First-principles data

Sr2FeAuS4 (space group Pmm2) by r2SCAN → unit-cell volume 825.3 Å³, number of atoms in the cell 32
CsK3S2 (space group P-4m2) by PBEsol → unit cell volume (6 atoms) 212.0 Å³
KAuH2 (space group Immm) by PET-OMAD-S (machine-learned potential) → unit cell volume 295.8 Å³, number of formula units Z 4, volume per atom 18.49 Å³
Pt4Si5 (space group I4/mmm) by PBEsol → unit cell volume 259.2 Å³, number of atoms in the cell 18
MoRuN (space group I-4m2) by r2SCAN → volume of the unit cell (Z = 4) 140.8 Å³
tetragonal BaMoO4 by PBEsol+U → volume of the conventional unit cell (Z = 4) 391.0 Å³
Ga4Al2As5P (space group C222) by r2SCAN → conventional cell volume (24 atoms) 536.7 Å³
Au5CuSn6 (space group P-3m1) by r2SCAN → cell volume (12 atoms) 266.4 Å³, volume per atom 22.20 Å³
ZnSe (space group P63/mmc) by r2SCAN → volume of the unit cell 75.95 Å³, number of atoms in the cell 4, volume per atom 18.99 Å³
MgIrGa (space group Pnma) by r2SCAN → volume of the unit cell (Z = 4) 182.2 Å³
Zn2TiSnO6 (space group R3) by HSE06 → volume of the unit cell (hexagonal axes, Z = 3) 327.1 Å³, volume per atom 10.90 Å³
CdB2Te4 (space group I422) by PET-OMat-S (machine-learned potential) → unit cell volume (14 atoms) 368.1 Å³
ordered Ba0.5Sr0.5NbO3 (space group P4/mmm) by r2SCAN → unit cell volume (10 atoms) 134.7 Å³, volume per atom 13.47 Å³
Pd3TeO6 (space group R-3) by r2SCAN → unit cell volume (hexagonal axes) 355.2 Å³, number of atoms in the cell 30, volume per atom 11.84 Å³
U2Cu2In (space group P4/mbm) by MACE-MPA-0 (machine-learned potential) (remark: not the ground state) → unit-cell volume (10 atoms) 203.9 Å³, volume per atom 20.39 Å³
Fe4CoNi2 (space group R-3m) by PET-OMat-S (machine-learned potential) → cell volume V (hexagonal axes, Z = 3) 240.2 Å³